First-principles data

Compound & Space group & Functional & Result \\
\hline
AlCu2YSi & I4mm, tetragonal & DFT-r2SCAN & plasma frequency 5.93 eV; rms Fermi velocity 8.53 ×10⁵ m/s; resistivity times mean free path 12.3 ×10⁻¹⁶ Ω m²; lowest plasma frequency 5.45 eV; highest plasma frequency 6.79 eV; resistivity times mean free path along best axis 9.65 ×10⁻¹⁶ Ω m² \\
ordered RbI0.75Br0.25 & Cmmm, orthorhombic & r2SCAN shifted to the HSE06 gap with spin–orbit coupling & refractive index at long wavelengths 1.68; electronic permittivity 2.81; refractive index at 589 nm 1.71; birefringence at long wavelengths 0.001; birefringence at 589 nm 0.001; Abbe number 28 \\